We ran r2SCAN+U on the manganese chromium tin oxide MnCr2SnO6 (space group No. 146) and found that its elastic constant (C11) is 340 GPa, its elastic constant (C12) is 158 GPa, its elastic constant (C13) is 134 GPa, its elastic constant (C33) is 267 GPa, its elastic constant (C44) is 101 GPa and its elastic constant (C14) is -3.7 GPa.
We ran r²SCAN on Zn2Al7 (space group P-31m) and found that its elastic constant (C11) is 140 GPa, its elastic constant (C12) is 70.1 GPa, its elastic constant (C13) is 62.8 GPa, its elastic constant (C33) is 152 GPa, its elastic constant (C44) is 33.1 GPa and its elastic constant (C15) is 2.9 GPa.
We ran r2SCAN+rVV10 on the barium arsenide BaAs3 (space group No. 12) and found that its elastic constant (C46) is -0.1 GPa.
When MoPd2Ag (space group P4/mmm) is calculated with r²SCAN, the elastic constant (C11) is 317 GPa, the elastic constant (C12) is 68.4 GPa, the elastic constant (C13) is 149 GPa, the elastic constant (C33) is 218 GPa, the elastic constant (C44) is 81.2 GPa and the elastic constant (C66) is 41.1 GPa.
When the calcium tin oxide CaSn2O5 (space group No. 2) is calculated with r²SCAN, the elastic constant (C45) is 12.1 GPa, the elastic constant (C46) is 7.1 GPa and the elastic constant (C56) is 6.6 GPa.
When In2(N2H6)F8·2H2O (space group P-1) is calculated with r2SCAN+rVV10, the elastic constant (C24) is -5.9 GPa, the elastic constant (C25) is -6.4 GPa, the elastic constant (C26) is -16.7 GPa, the elastic constant (C34) is 6.1 GPa, the elastic constant (C35) is -5.1 GPa and the elastic constant (C36) is -9.8 GPa.
We ran r²SCAN on the magnesium scandium rhodium oxide MgScRhO4 (space group No. 74) and found that its elastic constant (C44) is 60.2 GPa, its elastic constant (C55) is 63.8 GPa and its elastic constant (C66) is 58.4 GPa.
When Zr2V3Ir intermetallic (space group No. 194) is calculated with r²SCAN, the elastic constant (C11) is 264 GPa, the elastic constant (C12) is 124 GPa, the elastic constant (C13) is 158 GPa, the elastic constant (C33) is 267 GPa and the elastic constant (C44) is 69.0 GPa.
When Ca5InAl5 (space group P-6m2) is calculated with r²SCAN, the elastic constant (C11) is 89.2 GPa, the elastic constant (C12) is 22.8 GPa, the elastic constant (C13) is 20.5 GPa, the elastic constant (C33) is 89.8 GPa and the elastic constant (C44) is 17.5 GPa.
We ran r²SCAN on LaSi3N5 (space group No. 19) and found that its elastic constant (C44) is 103 GPa, its elastic constant (C55) is 99.0 GPa and its elastic constant (C66) is 127 GPa.
We ran r²SCAN on Zr3SiN (space group Cmcm) and found that its elastic constant (C44) is 96.3 GPa, its elastic constant (C55) is 128 GPa and its elastic constant (C66) is 140 GPa.
We ran r²SCAN on the calcium palladium germanide Ca2Pd2Ge3 (space group No. 63) and found that its elastic constant (C11) is 120 GPa, its elastic constant (C12) is 58.0 GPa, its elastic constant (C13) is 54.3 GPa, its elastic constant (C22) is 164 GPa, its elastic constant (C23) is 52.0 GPa and its elastic constant (C33) is 181 GPa.
We ran r²SCAN on Sc3PtGa2 (space group P4/mmm) and found that its elastic constant (C11) is 139 GPa, its elastic constant (C12) is 89.9 GPa, its elastic constant (C13) is 80.7 GPa, its elastic constant (C33) is 124 GPa, its elastic constant (C44) is 66.9 GPa and its elastic constant (C66) is 67.5 GPa.
We ran r²SCAN on YMg14Ga intermetallic (space group No. 38) and found that its elastic constant (C11) is 79.7 GPa, its elastic constant (C12) is 16.6 GPa, its elastic constant (C13) is 24.5 GPa, its elastic constant (C22) is 85.7 GPa, its elastic constant (C23) is 27.9 GPa and its elastic constant (C33) is 70.5 GPa.
We ran r2SCAN+U on Ca2Fe3O8 (space group P-1) and found that its elastic constant (C24) is -12.5 GPa, its elastic constant (C25) is 12.8 GPa, its elastic constant (C26) is 19.1 GPa, its elastic constant (C34) is -15.2 GPa, its elastic constant (C35) is -0.5 GPa and its elastic constant (C36) is 0.5 GPa.
We ran r2SCAN+rVV10 on Sr2Au2Bi3 intermetallic (space group No. 12) and found that its elastic constant (C46) is -1.9 GPa.
When BaPt2GeSb (space group No. 11) is calculated with r²SCAN, the elastic constant (C11) is 150 GPa, the elastic constant (C13) is 66.2 GPa, the elastic constant (C23) is 67.9 GPa and the elastic constant (C33) is 127 GPa.
When the hafnium tungsten carbide Hf2W2C3 (space group No. 12) is calculated with r²SCAN, the elastic constant (C44) is 139 GPa, the elastic constant (C55) is 65.7 GPa, the elastic constant (C66) is 201 GPa, the elastic constant (C15) is 75.5 GPa, the elastic constant (C25) is 11.1 GPa and the elastic constant (C35) is 54.8 GPa.
When YNi4Sn (space group F-43m) is calculated with r²SCAN, the elastic constant (C11) is 201 GPa, the elastic constant (C12) is 123 GPa and the elastic constant (C44) is 56.6 GPa.
When BeP2O6 (space group P21/c) is calculated with r²SCAN, the elastic constant (C46) is -1.6 GPa.
When Na3BiO(OH)4·2H2O (space group No. 2) is calculated with r2SCAN+rVV10, the elastic constant (C45) is -4.1 GPa, the elastic constant (C46) is 0.4 GPa and the elastic constant (C56) is 0.9 GPa.
We ran r²SCAN on the lead titanium oxide Pb4TiO6 (space group No. 9) and found that its elastic constant (C11) is 56.2 GPa, its elastic constant (C12) is 11.8 GPa, its elastic constant (C13) is 32.3 GPa, its elastic constant (C22) is 51.0 GPa, its elastic constant (C23) is 19.2 GPa and its elastic constant (C33) is 70.5 GPa.
When Sr2Zn(BO3)2 (space group No. 12) is calculated with r²SCAN, the elastic constant (C11) is 184 GPa, the elastic constant (C12) is 87.4 GPa, the elastic constant (C13) is 50.1 GPa, the elastic constant (C22) is 297 GPa, the elastic constant (C23) is 58.1 GPa and the elastic constant (C33) is 150 GPa.
When the palladium oxide Pd2O3 (space group No. 65) is calculated with r²SCAN, the elastic constant (C44) is 15.4 GPa, the elastic constant (C55) is 45.5 GPa and the elastic constant (C66) is 62.6 GPa.
We ran r²SCAN on Y2Ir2In3 intermetallic (space group No. 12) and found that its elastic constant (C11) is 141 GPa, its elastic constant (C12) is 85.8 GPa, its elastic constant (C13) is 71.3 GPa, its elastic constant (C22) is 168 GPa, its elastic constant (C23) is 94.0 GPa and its elastic constant (C33) is 157 GPa.
When Li5V(PO4)2F2 (space group No. 14) is calculated with r2SCAN+U, the elastic constant (C46) is 0.6 GPa.
We ran r²SCAN on the potassium yttrium fluoride K3YF6 (space group No. 14) and found that its elastic constant (C44) is 14.4 GPa, its elastic constant (C55) is 10.7 GPa, its elastic constant (C66) is 16.7 GPa, its elastic constant (C15) is 0.1 GPa, its elastic constant (C25) is -2.3 GPa and its elastic constant (C35) is 5.6 GPa.
When Mo3FePtN (space group P213) is calculated with r²SCAN, the elastic constant (C11) is 398 GPa, the elastic constant (C12) is 219 GPa and the elastic constant (C44) is 127 GPa.
When SrMgPd2Si2 (space group P-3m1) is calculated with r²SCAN, the elastic constant (C11) is 170 GPa, the elastic constant (C12) is 63.6 GPa, the elastic constant (C13) is 40.6 GPa, the elastic constant (C33) is 127 GPa, the elastic constant (C44) is 32.7 GPa and the elastic constant (C14) is 13.2 GPa.
When Sc2Fe2CP2 (space group C2/m) is calculated with r²SCAN, the elastic constant (C46) is 1.8 GPa.
When the palladium phosphide Pd5P2 (space group No. 15) is calculated with r²SCAN, the elastic constant (C44) is 65.7 GPa, the elastic constant (C55) is 43.9 GPa, the elastic constant (C66) is 22.8 GPa, the elastic constant (C15) is 9.8 GPa, the elastic constant (C25) is 16.3 GPa and the elastic constant (C35) is 1.5 GPa.
When β-AgCuPO4 is calculated with r²SCAN, the elastic constant (C44) is 38.8 GPa, the elastic constant (C55) is 22.6 GPa and the elastic constant (C66) is 39.8 GPa.